Simulation summary

formula	space group	functional	V/N [Å^3/atom]
Sc2In3	#83	PBEsol	22
Ba2SrCaCu	#123	r²SCAN	48
NaLiMg3S4	#156	r2SCAN+rVV10	21
Zr2AtCl5	Amm2	r2SCAN+rVV10	30